DFT results

* B1 yttrium nitride: r²SCAN+rVV10 cell volume 116.7 Å³, number of formula units Z 4, volume per atom 14.58 Å³
* K₂RbAsO₄ (No. 121): DFT-r2SCAN unit cell volume 307.8 Å³, number of formula units Z 2
* TiHf₂Mg₂ (No. 139): WC conventional cell volume (Z = 2) 207.4 Å³, volume per atom 20.74 Å³
* TaNbAs2P2 (Cm): PET-MAD-S 1.6 (machine-learned potential) cell volume (24 atoms) 410.9 Å³, volume per atom 17.12 Å³
* Al₃InP₃Sb (No. 156): PET-OMat-S (machine-learned potential) cell volume V (8 atoms) 194.9 Å³
* Sn₂Sb (No. 166): DFT-r2SCAN volume of the unit cell (hexagonal axes) 620.3 Å³, number of formula units Z 6, volume per atom 34.46 Å³
* AgPd₂La₈ (No. 12): PET-MAD-S 1.6 (machine-learned potential) unit cell volume (Z = 2) 671.3 Å³, volume per atom 30.51 Å³
* AlSr₂GeP (No. 11): DFT-PBEsol unit-cell volume 262.2 Å³, number of formula units Z 2
* ZnMgO₂ (No. 166): DFT-PBE unit cell volume (hexagonal axes) 118.7 Å³, number of formula units Z 3
* WP (P63mc): PET-MAD-S 1.6 (machine-learned potential) volume of the unit cell (4 atoms) 64.88 Å³
* SnGe (F-43m): DFT-r2SCAN volume of the conventional unit cell 230.2 Å³, number of formula units Z 4
* gold(III) chloride (No. 14): HSEsol volume of the unit cell 458.1 Å³, number of formula units Z 4
* AuGaCl4 (C2/m): PET-OMat-S+D3(BJ) (machine-learned potential) conventional cell volume 283.7 Å³, number of formula units Z 2
* BaMgTe2 (Pnma): DFT-PBE volume of the conventional unit cell (Z = 4) 597.6 Å³, volume per atom 37.35 Å³
* BaSiB₂O₆ (No. 14): DFT-r2SCAN conventional cell volume (40 atoms) 464.0 Å³
* Os₄W₃B₃ (No. 186): DFT-r2SCAN unit-cell volume 242.0 Å³, number of formula units Z 2